| crystal | symmetry | functional | result |
|---|---|---|---|
| Si13F42 | Pm, monoclinic | hybrid DFT (HSE06) | unit cell volume (Z = 1) 1099 Å³; volume per atom 19.99 Å³ |
| LaCu3Cr4O12 | Im-3 | DFT (r2SCAN) | unit cell volume 389.2 Å³; number of atoms in the cell 40 |
| LaPd2Au | P4/mmm, tetragonal | PET-OMAD-S (machine-learned potential) | unit cell volume 76.32 Å³; number of atoms in the cell 4 |
| CdIn7Ga2ON9 | P1, triclinic | DFT (r2SCAN) | unit cell volume (20 atoms) 294.2 Å³; volume per atom 14.71 Å³ |
| dipotassium tellurate | I4/mmm, tetragonal | TM | unit cell volume (Z = 2) 208.7 Å³ |
| HfClF3 | C2/m, monoclinic | hybrid DFT (HSE06) | unit cell volume (20 atoms) 373.2 Å³ |
| TaMoSi2 | R-3m, rhombohedral | DFT (r2SCAN) | unit cell volume (hexagonal axes, 12 atoms) 194.5 Å³ |
| V3Mn3Pb2 | Pm | DFT-PBEsol | unit cell volume (Z = 1) 119.3 Å³ |
| SrCa3Rh | Pm-3m, cubic | BEEF-vdW | unit cell volume (5 atoms) 185.8 Å³ |
| ScIrCu6 | Fm-3m, cubic | PET-MAD-S 1.6 (machine-learned potential) | unit cell volume (32 atoms) 410.9 Å³; volume per atom 12.84 Å³ |
| ScGaSb2 | P3m1, trigonal | DFT-PBEsol | unit cell volume (Z = 1) 127.3 Å³ |
| MgRh2NiC | P4/mmm, tetragonal | HISS | unit cell volume 60.06 Å³; number of atoms in the cell 5; volume per atom 12.01 Å³ |
| YCu3Zn2 | Cmmm, orthorhombic | DFT (r2SCAN) | unit cell volume 183.3 Å³; number of atoms in the cell 12 |
| BaCa3Ag2 | P4mm | hybrid DFT (HSE06) | unit cell volume 209.6 Å³; number of atoms in the cell 6 |
| NbPS | Immm, orthorhombic | DFT-PBE | unit cell volume 195.8 Å³; number of atoms in the cell 12 |
| Mo4RhB4 | C2/m, monoclinic | DFT (r2SCAN) | unit cell volume (Z = 4) 389.9 Å³; volume per atom 10.83 Å³ |
| silicon carbide | Pmma, orthorhombic | rev-vdW-DF2 | unit cell volume 86.11 Å³; number of formula units Z 4 |
| CaRuZnH6 | F-43m, cubic | DFT-PBEsol | unit cell volume (36 atoms) 305.3 Å³ |
| LiCl | P42/mnm | DFT-PBEsol | unit cell volume (Z = 4) 168.1 Å³; volume per atom 21.01 Å³ |
| La2CoSiGe | Cm, monoclinic | PET-OMat-S (machine-learned potential) | unit cell volume (20 atoms) 455.8 Å³ |
| wurtzite-derived orthorhombic zinc tin nitride | Pna2_1, orthorhombic | r2SCAN+rVV10 | unit cell volume 214.1 Å³; number of atoms in the cell 16 |
| Ir4CuAuZn6 | C2/m, monoclinic | HISS | unit cell volume 327.9 Å³; number of atoms in the cell 24 |
| BaCa2Bi2 | Pnma | r2SCAN+rVV10 | unit cell volume 757.0 Å³; number of formula units Z 4; volume per atom 37.85 Å³ |
| CrTi2SiC4 | P3m1 | TM | unit cell volume (Z = 1) 94.20 Å³ |